First-principles data

We ran r2SCAN with the coupling to phonons on Ni$_2$GaGe (space group Fm$\bar{3}$m) (spin-orbit: if heavy) and found that its Sommerfeld coefficient γ in r2SCAN, with any correction for spin-orbit coupling is 6.26 mJ/(mol K²).
When Sc$_3$ZrN$_3$ (space group C2/m) (spin-orbit: if heavy) is calculated with r2SCAN with the coupling to phonons, the Sommerfeld coefficient γ in r2SCAN, with any correction for spin-orbit coupling is 8.52 mJ/(mol K²).
We ran Eliashberg theory (on r2SCAN's linear response, with PBEsol's spin-orbit correction) on CdI2-type titanium ditelluride and found that its Sommerfeld coefficient γ in r2SCAN, with any correction for spin-orbit coupling is 3.68 mJ/(mol K²), its superconducting temperature by anisotropic Eliashberg theory in r2SCAN, with any correction for spin-orbit coupling is 0.0 K, its electron-phonon coupling λ is 0.30, its superconducting temperature by isotropic Eliashberg theory is 0.0 K, its product of λ and the phonons' mean square energy in r2SCAN, with any correction for spin-orbit coupling is 77 meV² and its logarithmic mean energy of the phonons that couple in r2SCAN, with any correction for spin-orbit coupling is 13.6 meV.
We ran r2SCAN with the coupling to phonons on Sc$_3$Nb$_4$C$_3$N$_4$ (space group R$\bar{3}$m) (spin-orbit: if heavy) and found that its Sommerfeld coefficient γ in r2SCAN, with any correction for spin-orbit coupling is 15.74 mJ/(mol K²).